First-principles data

Formula & Space group & Functional & Vibrational free energy F$_{vib}$ at T = 50 K [meV atom⁻¹] & Vibrational free energy F$_{vib}$ at T = 100 K [meV atom⁻¹] & Vibrational free energy F$_{vib}$ at T = 200 K [meV atom⁻¹] & Vibrational free energy F$_{vib}$ at T = 298 K [meV atom⁻¹] & Vibrational free energy F$_{vib}$ at T = 600 K [meV atom⁻¹] & Vibrational free energy F$_{vib}$ at T = 1000 K [meV atom⁻¹] \\
\hline
CdZn$_3$Se$_4$ & P$\bar{4}$3m, cubic & r²SCAN & 26 & 21 & -2 & -36 & -184 & -440 \\
Au$_2$InTe$_3$ & Cc, monoclinic & r²SCAN+rVV10 & 15 & 6 & -28 & -74 & -259 & -564 \\
B2 LaTl & - & r²SCAN & 9 & -3 & -43 & -95 & -301 & -634 \\
Rb2AgCdBr5 & Cmc21 & r²SCAN+rVV10 & 14 & 4 & -31 & -78 & -267 & -577 \\
Y4GeTe4 & C2/m & r²SCAN+rVV10 & 22 & 16 & -8 & -45 & -201 & -467 \\
Pd$_5$ZnSe & P4/mmm, tetragonal & r²SCAN & 25 & 20 & -3 & -37 & -184 & -440 \\
Ni$_2$AuSn$_4$ & R$\bar{3}$m, rhombohedral & r²SCAN & 23 & 18 & -6 & -42 & -195 & -458 \\
LiIn(CN$_2$)$_2$ & Pbcn, orthorhombic & r²SCAN & 103 & 102 & 93 & 78 & -1 & -156 \\
Zr$_5$Pb$_3$Se & P6$_3$/mcm, hexagonal & r²SCAN & 24 & 19 & -4 & -38 & -188 & -446 \\
B-type Y$_2$O$_3$ & - & r²SCAN & 58 & 57 & 47 & 30 & -62 & -240 \\
BaTiGe2O7 & C2 & r²SCAN & 70 & 68 & 59 & 42 & -45 & -214 \\
MoSI & F$\bar{4}$3m, cubic & r²SCAN & 40 & 36 & 20 & -7 & -129 & -349 \\